{"compound": "NbRhPt4 (010) surface", "space_group": "Cmmm, orthorhombic", "system": "top layer 2 Pt, then NbRh", "method": "DFT (r2SCAN)", "surface energy σ [J/m^2]": 1.66}
{"compound": "Ni2SnSb (11-20) surface", "space_group": "P-6m2, hexagonal", "system": "3.9 Å film", "method": "DFT (r2SCAN)", "surface energy σ [J/m^2]": 1.01}
{"compound": "Ti10Sn3Sb3 (10-10) surface", "space_group": "P-62m, hexagonal", "method": "DFT (PBEsol)", "surface energy σ [J/m^2]": 1.54}
{"compound": "Ni3Cu4 (100) surface", "space_group": "C2/m, monoclinic", "system": "5.4 Å film", "method": "DFT (PBEsol)", "surface energy σ [J/m^2]": 2.37}